In₂GeS₄ (No. 62), (001) facet, top layer S, then S, from the bulk band edges by r2SCAN => surface electron affinity χ 4.97 eV
MgNiTi₂O₆ (No. 146) by r²SCAN+U => maximum integrated spin magnetization within an atomic sphere 1.69 μ_B
Ca₂SnO₄(010) on a cubic CdS(110) substrate by r²SCAN+rVV10 => W_sep 1.47 J/m2, shortest nearest-neighbor distance across the interface 2.22 angstrom, interfacial dipole energy -2.36 eV
TaWReS₆, As_S (next to 1 Re and 2 W) in a sheet, 1/30 substitution by HSE06 => substitution energy E_sub 2.07 eV
SrBiO3 (P21/c), Sr vacancy, in equilibrium with the phases into which the crystal would decompose by r²SCAN with HSE06 band edges (remark: further charges may be stable) => formation energy for E_F in the middle of the band gap 1.83 eV
ZrPd (No. 129), cell parameters taken from NbPd by SCAN => electronic density of states near the Fermi level (within about 0.2 eV) 0.726 states/eV per atom
YNbCo2Sb2 (Pmn21) by r2SCAN => hull distance 69 meV per atom, cohesive energy per atom 4.76 eV atom⁻¹, calculated density 7.89 g/cc, heat of formation with spin-orbit effects included -0.575 eV atom⁻¹
β-K2SO4-type Ba₂SiO₄, at T = 300 K by r2SCAN => lattice thermal conductivity κ_L in the a direction 1.3 W/mK, lattice thermal conductivity along the b axis 1.2 W/mK, lattice thermal conductivity along the c axis 0.96 W/mK
Eu₃Ga₂ (No. 15) by r2SCAN => unscreened free-electron (Drude) plasma energy 1.36 eV, lowest unscreened intraband plasma energy over electric-field directions 1.07 eV, lowest plasmon energy ħω_pl 11.39 eV, plasmonic FOM (−Re ε/Im ε) at 633 nm 0.19, total solar absorptance of an opaque surface 47 %, visible light transmittance of a 10 nm film 36 %
Na₄Ce₃MnSe₈ (No. 166) by r²SCAN+rVV10 => Mn–Se nearest-neighbor distance 2.82 angstrom, Ce–Se nearest-neighbor distance 2.91 angstrom, Na–Se nearest-neighbor distance 2.99 angstrom
CuMnInTe₃ (No. 8) by r²SCAN+rVV10 and PBEsol+U (remark: signs depend on the cell's orientation) => d31 1.5 pC/N, d32 -0.1 pC/N, d33 -1.7 pC/N, d35 -0.8 pC/N
chalcopyrite CuAlSe₂ by AMSET without the carriers' screening of phonons (r²SCAN's bands fitted to HSE06's, with spin-orbit coupling) => electron mobility at 600 K (AMSET) 223 cm²/Vs, AMSET power factor at 600 K and optimal electron doping 6.6 μW/(cm K²), S (AMSET, n_e = 10¹⁹ cm⁻³, T = 600 K) -172 uV/K, ZT at optimal n-type doping (T = 600 K, assumed κ_L) 0.31, second-best-axis μ_n at 600 K computed with AMSET 215 cm²/Vs, polar optical phonon scattering rate of electrons in the pure crystal at 600 K 41.1 per ps
Ag₅BiS₄ (No. 59) by r2SCAN => hull distance 60 meV per atom, cohesive energy per atom 2.99 eV atom⁻¹, calculated density 6.71 g/cc, heat of formation with spin-orbit effects included -0.113 eV atom⁻¹
ZrAuGa (No. 216) by HSEsol => calculated VBM–CBM gap 0.90 eV
Na₂TlAg₃Cl₆ (No. 12) by r²SCAN+rVV10 => chlorine 3p band centre (filled states only, valence band top at zero) -3.25 eV
alpha-SrCN₂, V_Sr by r²SCAN with HSE06 band edges (remark: further charges may be stable) => full width at half maximum of the emission band at 300 K for electron capture at charge -1 0.57 eV
AlSCl (No. 156), two-dimensional crystal, N = 2 layers by HSE06+D3 => energy of cleavage 0.25 J/m2
Sc₃P₂ (No. 62), (101) facet, top layer P (out of Sc₂P), then 2 Sc (out of Sc₂P) and ScP by r2SCAN => work function φ 3.50 eV
Ag₂ZnSnTe₄ (No. 82), Zn_Ag, at (0, 0, 0), Wyckoff 2a by HSE06 => (0/+) thermodynamic transition level above the valence band edge 0.87 eV, (0/+) thermodynamic transition level below the conduction band edge 0.01 eV
Bi3TiSbO9 (P21) by r2SCAN => formation energy from the elements -1.84 eV atom⁻¹
MnSnF₄ (No. 5) by r²SCAN+U+rVV10 (remark: elastically unstable) => elastic stiffness constant C46 -0.5 GPa
ZrV₂S₃Se₃ (No. 156) by M06-SX => largest atomic spin magnetic moment 1.422 μ_B
Cu₂AsO₄ (No. 141) by r2SCAN => Curie transition temperature 91 K, mean-field ordering temperature 142 K, θ_CW 142 K, magnon bandwidth 262 meV
TlAgOsCl6 (C2) by HSE06 => calculated minimum vertical gap between the valence and conduction bands 1.42 eV
Nb2PdSn (Immm) by r2SCAN => interband imaginary permittivity ε″ at 0.5 eV 49, interband imaginary permittivity ε″ at 0.75 eV 35, interband imaginary permittivity ε″ at 1 eV 28, interband imaginary permittivity ε″ at 1.25 eV 25, interband imaginary permittivity ε″ at 1.5 eV 24, interband imaginary permittivity ε″ at 2 eV 21
HfTi₂Ga (No. 63) by r2SCAN => elastic stiffness constant C44 75.3 GPa, elastic stiffness constant C55 94.8 GPa, elastic stiffness constant C66 77.6 GPa
Cu₂ZnGeTe₃S (No. 8) by r²SCAN+rVV10 => Cu–S nearest-neighbor distance 2.26 angstrom, Ge–S nearest-neighbor distance 2.32 angstrom, Zn–S nearest-neighbor distance 2.37 angstrom, Cu–Te nearest-neighbor distance 2.54 angstrom
SrMn₂(PO₄)₂ (No. 2) by r²SCAN+U shifted to the HSE06 gap => direct optical absorption onset E_onset at 1 μm⁻¹ 6.00 eV, calculated offset of the absorption onset above the band gap 1.01 eV, direct optical absorption onset E_onset at 10 μm⁻¹ 7.18 eV, direct contribution to the absorption coefficient at 589 nm 0.00 per μm, η_max of an ideal 0.5 μm thick solar cell (direct transitions only) 0.0 %
Cs₂Be₂AsP (No. 8) by r²SCAN+rVV10 => hull distance 1 meV per atom, cohesive energy per atom 3.26 eV atom⁻¹, calculated density 3.91 g/cc
TiVO₃ (No. 161) by r2SCAN => formation energy from the elements -2.98 eV atom⁻¹
Y₂CuAu₃Ge₄ (No. 115) by r2SCAN => ρ × λ (worst axis) 58.6 ×10⁻¹⁶ Ω m²
SrYBi (No. 139) by r²SCAN+rVV10 => spectral reflectance R(λ) at 450 nm 42 %, spectral reflectance R(λ) at 550 nm 36 %, spectral reflectance R(λ) at 633 nm 28 %, spectral reflectance R(λ) at 650 nm 28 %